Simulation summary

Compound; Symmetry; Functional; Static εr
Cd3I4Cl2; Pmmn; r2SCAN+rVV10; 10.1